DFT (r2SCAN) gives orthorhombic InNi₂Mg₂ (Immm) a wavelength of the reflectance dip of 440 nm and a reflectivity at the dip wavelength of 47 %. DFT (r2SCAN) gives cubic AlGaRuCo (F4̄3m) a G of 112 GPa, a Young's modulus of 280 GPa, a Poisson's coefficient ν of 0.25, a density ρ of 8.50 g/cc, a bulk modulus B of 186 GPa and a universal anisotropy factor A_U of 0.10.